First-principles data

Y<sub>2</sub>AuGe (Amm2, #38) was studied in hybrid DFT (HSE06), where its unit cell volume equals 190.4 Å³ and its number of atoms in the cell equals 8.

MgZnIn<sub>4</sub>O<sub>8</sub> (F-43m, #216) was studied in DFT (PBEsol), where its unit cell volume equals 715.4 Å³ and its number of formula units Z equals 4.

PdGa<sub>2</sub> (I4/mcm, #140) was studied in PET-MAD-S 1.6 (machine-learned potential), where its unit cell volume (12 atoms) equals 193.7 Å³.

InBN<sub>2</sub> (P3m1, #156) was studied in DFT (LDA), where its unit cell volume (Z = 2) equals 77.22 Å³.

Within DFT (r2SCAN), NaScRuH<sub>6</sub> (F-43m, #216) is found to have a unit cell volume of 305.0 Å³ and a number of formula units Z of 4.

Within optPBE-vdW, Y<sub>3</sub>FeNi<sub>2</sub> (P4/mmm, #123) is found to have a unit cell volume (Z = 1) of 114.9 Å³.

Within r2SCAN+U, nadorite (PbSbO<sub>2</sub>Cl) is found to have a unit cell volume (20 atoms) of 379.8 Å³.

Within r2SCAN+U, Fe<sub>11</sub>O<sub>16</sub> (P2/m, #10) is found to have a unit cell volume (Z = 1) of 294.0 Å³ and a volume per atom of 10.89 Å³.

BaPbTiSnO<sub>6</sub> (F-43m, #216) was studied in MACE-MPA-0 (machine-learned potential), where its unit cell volume equals 540.3 Å³, its number of formula units Z equals 4 and its volume per atom equals 13.51 Å³.

L21 Mn<sub>2</sub>VAl was studied in r2SCAN+D4, where its unit cell volume equals 219.5 Å³ and its number of atoms in the cell equals 16.

Within hybrid DFT (HSE06), SrAg<sub>2</sub>Au (R3m, #160) is found to have a unit cell volume (hexagonal axes) of 303.0 Å³, a number of atoms in the cell of 12 and a volume per atom of 25.25 Å³.

TiHfC2 (I41/amd) was studied in DFT (PBEsol), where its unit cell volume equals 177.9 Å³ and its number of atoms in the cell equals 16.

Ir4Au5Ni (P4/mmm) was studied in DFT (r2SCAN), where its unit cell volume equals 155.3 Å³ and its number of formula units Z equals 1.

MgMoN2 (P63mc) was studied in DFT (PBEsol), where its unit cell volume equals 85.66 Å³ and its number of atoms in the cell equals 8.

AuBe5-type ZrNi<sub>5</sub> was studied in revPBE, where its unit cell volume equals 307.0 Å³ and its number of atoms in the cell equals 24.

Within r2SCAN+rVV10, Rb<sub>8</sub>CdBr<sub>10</sub>F<sub>40</sub> (I422, #97) is found to have a unit cell volume (Z = 2) of 2154 Å³.

LaPd2Al2 (P4/nmm) was studied in DFT (PBEsol), where its unit cell volume equals 192.4 Å³ and its number of atoms in the cell equals 10.

Within PET-MAD-S 1.6 (machine-learned potential), Pb<sub>3</sub>Ge<sub>2</sub>Se<sub>2</sub>Te<sub>3</sub> (Imm2, #44) is found to have a unit cell volume of 613.5 Å³ and a number of formula units Z of 2.

Within DFT (r2SCAN), WMo<sub>2</sub>Ni<sub>3</sub>Pd<sub>3</sub> (Pbcm, #57) is found to have a unit cell volume of 486.4 Å³ and a number of atoms in the cell of 36.

Within DFT (r2SCAN), Y2GaAs (Cmcm) is found to have a unit cell volume of 392.5 Å³, a number of atoms in the cell of 16 and a volume per atom of 24.53 Å³.

Within DFT (PBEsol), V<sub>2</sub>Au (C2/m, #12) is found to have a unit cell volume of 171.7 Å³ and a number of formula units Z of 4.

Within DFT (r2SCAN), RbBa<sub>2</sub>P<sub>5</sub>O<sub>15</sub> (Pc, #7) is found to have a unit cell volume of 702.4 Å³ and a number of atoms in the cell of 46.

Hf<sub>4</sub>NiGe<sub>4</sub> (C2/m, #12) was studied in DFT (PBEsol), where its unit cell volume (Z = 2) equals 303.3 Å³.

Within PET-OMAD-S (machine-learned potential), SrGa<sub>2</sub>Al<sub>2</sub> (Imm2, #44) is found to have a unit cell volume of 209.4 Å³ and a number of atoms in the cell of 10.